| crystal | symmetry | case | theory | remark | result |
|---|---|---|---|---|---|
| BaAg2Nb2O7 | Imm2 | - | r2SCAN | - | distance to the next valence band 0.20 eV |
| monoclinic Rh2AlGa | P2_1 | - | HSE06 | doubtful: it includes the strain energy of another functional's geometry | energy of mixing from RhAl and RhGa in the P213 structure 0.031 meV/atom |
| InP(100) on top of FeAs2(101) | - | - | r²SCAN+rVV10 | - | work of separation 1.97 J/m²; shortest distance across 2.24 Å; interface dipole 0.747 eV |
| CaAl2O4 | P21/m | - | PBEsol | - | median energy of the optical transitions 11.38 eV |
| rhombohedral RbReCl6 | R-3 | cell parameters taken from CsReCl6 | PBEsol | - | lowest optical phonon at the zone centre (negative if imaginary) 32.29 cm⁻¹ |
| cubic K2RuI6 | Fm-3m | - | r2SCAN | doubtful: it includes the strain energy of another functional's geometry | formation energy -0.94 eV/atom |
| monoclinic K2AgAuS2 | C2/m | - | r²SCAN+rVV10 shifted to the HSE06 gap | - | refractive index at 589 nm (along b) 2.06; refractive index at 589 nm (at 31° from a) 2.31; refractive index at 589 nm (at 33° from c) 2.50 |
| Fe5Al2Si | I4/mmm | (100) surface, ending in Fe5Al2Si over Fe5Al2Si | r2SCAN | - | work function 4.66 eV |
| cubic FeIr3Ga4 | Im-3m | - | PET-OMat-S (machine-learned potential) | - | bulk modulus 207 GPa |
| MgNi2RhB | P4/mmm | - | r2SCAN | - | plasmonic quality −ε1/ε2 at 633 nm 0.55; sunlight absorbed by an opaque piece 38 %; daylight through a 10 nm film 26 %; width of hyperbolic range 0.00 eV; mean interband ε2 from 800 to 2500 nm 47 |
| RbTcO3 | P-1 | - | r²SCAN shifted to the HSE06 gap | - | refractive index at 589 nm (at 41° from b) 1.81; refractive index at 589 nm (at 21° from c) 2.03; refractive index at 589 nm (at 24° from a) 2.64 |
| orthorhombic K2ZnH4 | Pnma | - | r2SCAN | - | rms displacement along one axis at 0 K (K) 0.067 Å; rms displacement along one axis at 0 K (Zn) 0.053 Å; rms displacement along one axis at 0 K (H) 0.167 Å |
| Ba2PbUO6 | Fm-3m | holes | r²SCAN + SOC | The undoped crystal's own electrons and holes change the coefficient by 10 μV/K or more up to 10¹⁸ per cm³ at 900 K, and the second set's often at heavier doping and lower temperature too. Those values hang on the gap, and on giving electrons and holes the same relaxation time. r2SCAN usually makes a gap too narrow. HSE06 gives these bands a gap of 2.46 eV | Seebeck coefficient at 600 K (doping 1e+18 per cm³) 787 μV/K; Seebeck coefficient at 600 K (doping 1e+19 per cm³) 589 μV/K; Seebeck coefficient at 600 K (doping 1e+20 per cm³) 391 μV/K; Seebeck coefficient at 600 K (doping 1e+21 per cm³) 195 μV/K |
| monoclinic BaSr(CO3)2 | C2/c | holes | r²SCAN + SOC | - | Seebeck coefficient at 300 K (doping 1e+18 per cm³) 675 μV/K; Seebeck coefficient at 300 K (doping 1e+19 per cm³) 477 μV/K; Seebeck coefficient at 300 K (doping 1e+20 per cm³) 282 μV/K; Seebeck coefficient at 300 K (doping 1e+21 per cm³) 106 μV/K |
| cubic GaAlF6 | Fm-3m | - | r2SCAN | - | net magnetic moment 0.00 μB/atom |
| trigonal Tl2Ir2O7 | P3_121 | - | r2SCAN | - | largest atomic moment 0.36 μB; magnetisation 0.13 T; size of the spin polarisation at Fermi level 28 %; lead of parallel spins over the best other order 8 meV per magnetic atom |
| rhombohedral Ga3Al2N2Sb3 | R3m | - | r2SCAN | - | density 5.072 g/cm³; mean distance to the nearest neighbour 2.237 Å; lattice constant a 3.888 Å; lattice constant c 49.25 Å; mean distance from the Sb site to its 4 nearest neighbours 2.591 Å |
| monoclinic NdCuTe2 | P2_1/c | - | r²SCAN+rVV10 | - | formation energy -1.09 eV/atom |
| monoclinic Na2Pb3S4 | C2/m | - | r²SCAN shifted to the HSE06 gap + SOC | - | refractive index at 589 nm (nearly perpendicular to the ab plane) 3.04; refractive index at 589 nm (at 10° from a) 3.61; refractive index at 589 nm (along b) 3.82 |
| Ag3PdF6 | P21/c | - | r2SCAN | - | bulk over shear modulus 7.24; longitudinal sound speed 3.47 km/s; transverse sound speed 1.19 km/s; mean sound speed 1.35 km/s; Debye temperature 165 K; minimum lattice thermal conductivity 0.55 W/(m K) |
| B82 Ni2In | - | - | r2SCAN | - | formation energy -0.02 eV/atom |
| rhombohedral Sc4RhZn2Ga | R-3m | - | r2SCAN | - | states at the Fermi level 0.55 per eV per atom |
| Y3Cu4Ge4 | Immm | (100) surface, ending in Y3Cu4Ge4 over Y3Cu4Ge4 | r2SCAN | - | surface energy 1.68 J/m2 |
| monoclinic C4H5ClN2O4 | P2_1/c | 3 GPa | HSE06+D3 | - | calculated smallest direct gap 4.846 eV |